Calculated properties

Compound; Space group; Method; Result
BaFeC; P4/nmm; r2SCAN+rVV10; "plasma frequency 2.13 eV; root-mean-square Fermi velocity 2.44 ×10⁵ m/s; ω_p,min 1.46 eV; largest principal value of ω_p 2.40 eV"
Ba2MgIr4Ge4; Cmcm, no. 63; DFT-r2SCAN; "plasma frequency 2.21 eV; root-mean-square Fermi velocity 3.15 ×10⁵ m/s; λ × ρ_0 34.3 ×10⁻¹⁶ Ω m²; ω_p,min 0.86 eV; largest principal value of ω_p 2.73 eV; resistivity scaling figure of merit ρλ for the best axis 23.8 ×10⁻¹⁶ Ω m²"